When Ni5Pb (space group R32) is calculated with AM05, the unit cell volume (hexagonal axes, 18 atoms) is 218.8 Å³ and the volume per atom is 12.15 Å³.
We ran DFT-r2SCAN on Mg<sub>15</sub>ZnS<sub>16</sub> (space group P-42m, No. 111) and found that its conventional cell volume is 719.7 Å³ and its number of formula units Z is 1.
We ran DFT-r2SCAN on YVO<sub>4</sub> (space group I4<sub>1</sub>/amd, No. 141) and found that its volume of the unit cell is 320.1 Å³, its number of atoms in the cell is 24 and its volume per atom is 13.34 Å³.
We ran DFT-HSE06 on CaRh2GaSi (space group I4mm) and found that its unit-cell volume is 173.5 Å³, its number of atoms in the cell is 10 and its volume per atom is 17.35 Å³.
When ordered Sn<sub>0.5</sub>Ge<sub>0.5</sub>Se (space group P4/mmm, No. 123) is calculated with DFT-r2SCAN, the volume of the conventional unit cell (4 atoms) is 99.25 Å³.
When CaCoF6 (space group R-3m) is calculated with DFT-r2SCAN, the cell volume (hexagonal axes, Z = 3) is 280.4 Å³.
We ran vdW-DF3-opt2 on B<sub>2</sub>S<sub>3</sub> (space group Cm, No. 8) and found that its volume of the conventional unit cell is 702.6 Å³ and its number of formula units Z is 6.
When MgLaGe2 (space group P4/mmm) is calculated with SCAN, the volume of the conventional unit cell (4 atoms) is 90.32 Å³.